First-principles data

* BaZn2Al2 in I4/mmm: r2SCAN vibrational free energy (50 K) 27 meV/atom, vibrational free energy (100 K) 22 meV/atom, vibrational free energy (200 K) 1 meV/atom, vibrational free energy (298 K) -32 meV/atom, vibrational free energy (600 K) -176 meV/atom, vibrational free energy (1000 K) -426 meV/atom
* Ca2P2Se6 in P2_1/c, #14: r2SCAN vibrational free energy (50 K) 33 meV/atom, vibrational free energy (100 K) 29 meV/atom, vibrational free energy (200 K) 7 meV/atom, vibrational free energy (298 K) -24 meV/atom, vibrational free energy (600 K) -163 meV/atom, vibrational free energy (1000 K) -405 meV/atom
* K4P2S6·4H2O in P2_1/c, #14: r2SCAN vibrational free energy (50 K) 132 meV/atom, vibrational free energy (100 K) 129 meV/atom, vibrational free energy (200 K) 116 meV/atom, vibrational free energy (298 K) 96 meV/atom, vibrational free energy (600 K) 1 meV/atom, vibrational free energy (1000 K) -172 meV/atom
* hafnium oxide in Pmn2_1, #31: r2SCAN vibrational free energy (50 K) 68 meV/atom, vibrational free energy (100 K) 67 meV/atom, vibrational free energy (200 K) 58 meV/atom, vibrational free energy (298 K) 42 meV/atom, vibrational free energy (600 K) -43 meV/atom, vibrational free energy (1000 K) -210 meV/atom